According to HSE06, Li(O₂)₄ (space group R-3m, No. 166) has a theoretical band gap of 0.00 eV.
According to HSE06, NiSc₆S₄ (space group Cmcm, No. 63) has a theoretical band gap of 0.00 eV.
At the HSE06 level, MgHgSe₂ (space group I-42d, No. 122) shows a theoretical band gap of 1.69 eV.
According to HSE06, Ag5BiO4 (space group P21/c) has a theoretical band gap of 2.59 eV.
At the HSE06+D3 level, GaAsHI (space group Pmn2₁, No. 31) shows a theoretical band gap of 2.39 eV.
At the HSE06 level, TiOs₂Si (space group Fm-3m, No. 225) (remark: doubtful) shows a theoretical band gap of 0.72 eV.
According to HSE06, BaPdPt₂O₆ (space group Cmmm, No. 65) (remark: doubtful) has a theoretical band gap of 1.03 eV.
In experiments on CaIn2S4 (Fd-3m), the band gap is 1.98 eV. According to HSE06+D3(BJ), CaIn₂S₄ (calcium indium sulfide) (space group R3m, No. 160) has a theoretical band gap of 1.80 eV.